Computed values

At the r2SCAN+rVV10 level, Cl3I4Sc3Se [No. 156] shows a field gradient Vzz (Cl) of -6.84 ×10²¹ V/m², a field gradient's asymmetry (Cl) of 0.37, a quadrupole coupling size (Cl) of 13.5 MHz and a highest NQR line (Cl) of 6.90 MHz. At the r2SCAN level, Al3GaNi4 [No. 146] shows a field gradient Vzz (Ga) of -5.57 ×10²¹ V/m², a field gradient's asymmetry (Ga) of 0.00, a quadrupole coupling size (Ga) of 23.0 MHz, a highest NQR line (Ga) of 11.5 MHz, a field gradient Vzz (Al) of -2.05 ×10²¹ V/m² and a field gradient's asymmetry (Al) of 0.12.